Simulation summary

Within r²SCAN, KBS4O14 (#9) is found to have a bulk elastic modulus of 12 GPa.